1. Ti$_3$Ni$_{12}$Ga (space group #187): r²SCAN ρλ product along the least favorable axis 33.0 ×10⁻¹⁶ Ω m², spin polarization of the current -1 %
2. MgPd$_2$In (space group #63): r²SCAN ρλ product along the least favorable axis 10.7 ×10⁻¹⁶ Ω m²
3. Ca4Pd2Ga3 (space group C2/m): r²SCAN ρλ product along the least favorable axis 30.2 ×10⁻¹⁶ Ω m²
4. HfTe (space group #187): r²SCAN ρλ product along the least favorable axis 217 ×10⁻¹⁶ Ω m²
5. ScIr$_3$Si$_7$ (space group #167): r²SCAN ρλ product along the least favorable axis 370 ×10⁻¹⁶ Ω m²
6. La$_4$Ga$_2$N (space group #139): r²SCAN ρλ product along the least favorable axis 50.0 ×10⁻¹⁶ Ω m²
7. Ca$_3$Zn$_2$In$_3$ (space group #63): r²SCAN ρλ product along the least favorable axis 30.3 ×10⁻¹⁶ Ω m²
8. Pd$_9$AuAl$_2$ (space group #123): r²SCAN ρλ product along the least favorable axis 14.3 ×10⁻¹⁶ Ω m²
9. YAgSi$_2$ (space group #63): r²SCAN ρλ product along the least favorable axis 26.5 ×10⁻¹⁶ Ω m²
10. Cu$_2$Ni$_3$Se$_8$ (space group #12): r²SCAN ρλ product along the least favorable axis 31.8 ×10⁻¹⁶ Ω m²
11. CeReB$_4$ (space group #55): r²SCAN ρλ product along the least favorable axis 34.2 ×10⁻¹⁶ Ω m²
12. PrCo2Al8 (space group Pbam): r²SCAN ρλ product along the least favorable axis 53.5 ×10⁻¹⁶ Ω m²